DFT results

ScPd4Cu in C2/m
functional: DFT (r2SCAN)
mean imaginary dielectric constant ε₂ due to interband transitions at wavelengths of 800 to 2500 nm: 29

CaAl2Te4 in #125
functional: r2SCAN+rVV10
calculated direct gap Eg^dir: 1.77 eV
calculated SOC-corrected band gap: 1.57 eV

CrPd6Bi in P4/mmm
functional: DFT (r2SCAN)
mean Bader effective charge QB of Cr: 1.01 e
mean Bader effective charge QB of Pd: -0.28 e
mean Bader effective charge QB of Bi: 0.69 e

GST124 in #160
functional: DFT (LDA)
lowest optical phonon frequency at Γ (imaginary shown as negative): 39.34 cm⁻¹

Nb8O3(PO4)(P2O7)7 in P1
functional: DFT (r2SCAN)
elastic constant C11: 82.8 GPa
elastic constant C12: 30.0 GPa
elastic constant C13: 15.5 GPa
elastic constant C22: 89.9 GPa
elastic constant C23: 25.7 GPa
elastic constant C33: 117 GPa

La31Cr in #221
functional: DFT (r2SCAN)
bulk modulus: 19 GPa

Cd3PCl3 in #6
functional: PBEsol+D3(BJ)
hole effective mass (harmonic mean over directions): 0.335 mₑ

BaLaCuO4 in I4mm
functional: r2SCAN shifted to the HSE06 gap
index of refraction at 589 nm for light polarized perpendicular to the c-axis: 4.41
real part of the refractive index for E ∥ c at 589 nm: 3.16

lithium monoarsenide in #14
functional: DFT (r2SCAN)
closest As–As contact distance: 2.46 Å
nearest-neighbour Li–As distance: 2.64 Å

HfPdZnIn in #216
functional: DFT (r2SCAN)
elastic constant C11: 150 GPa
elastic constant C12: 126 GPa
elastic constant C44: 67.1 GPa

TaNiTe5 in #63, conduction electrons
functional: r2SCAN with spin–orbit coupling
remark: The undoped crystal's own electrons and holes change the coefficient by 10 μV/K or more up to 10²⁰ per cm³ at 300 K, up to 10²⁰ at 600 K and up to 10²¹ at 900 K, and the second set's often at heavier doping and lower temperature too. Those values hang on the overlap, and on giving electrons and holes the same relaxation time. r2SCAN can close a real gap. HSE06 gives these bands no gap
thermopower S with 1e+18 carriers/cm³ at 900 K: -4 uV/K
thermopower S with 1e+19 carriers/cm³ at 900 K: -4 uV/K
thermopower S with 1e+20 carriers/cm³ at 900 K: -4 uV/K
thermopower S with 1e+21 carriers/cm³ at 900 K: -7 uV/K

LiCaSn in P-6m2
functional: DFT (r2SCAN)
mean Bader atomic volume of lithium: 4.1 Å^3
mean Bader atomic volume of calcium: 16.0 Å^3
mean Bader atomic volume of tin: 54.9 Å^3